* Zn4STe3 [R3m]: HSE06 V/N 26.7 Å³ per atom
* Ti2Rh2Cu2InAl [P-4m2]: r2SCAN DOS(EF) 0.75 per eV per atom
* Sr5In9 [R-3m]: r2SCAN N_4d(EF) of Sr in states/(eV·Sr atom) 0.38, N_5s(EF) of In in states/(eV·In atom) 0.045, N_5p(EF) of In in states/(eV·In atom) 0.31
* Sn0.375Ge0.625S [Pnma], randomly substituted solid solution: HSE06 theoretical band-gap energy 1.55 eV